Simulation summary

crystal, space group, system, theory, remark, surface energy per unit area [J/m^2], experiment
HfTi2, P6/mmm, (21-31) surface, r²SCAN, -, 2.18, -
Y₃C₂(0001) surface, P3̄m1, "Y-terminated, with C beneath", r2SCAN+rVV10, -, 0.67, -
aragonite CaCO₃(001) surface, Pnma, -, r²SCAN, -, 0.65, "CaCO3 (R-3c): surface energy 0.23 J/m² (single crystal, 298 K)"
NiAgCu₂Al₆(112̄0) surface, P3m1, 8.3 Å film, HSE, doubtful: it includes the strain energy of another functional's geometry, 1.10, -
Sr₃InIrO₆(112̄0) surface, R3̄c, -, r²SCAN, -, 0.98, -
Cu2ZnSnTe2Se2, C2, (110) surface, r2SCAN+rVV10, -, 0.50, -
Hf₂TaN₄(100) surface, Fd3̄m, -, r²SCAN, -, 1.57, -
Ca₄MgO₅(001) surface, I4, -, r²SCAN, -, 0.77, -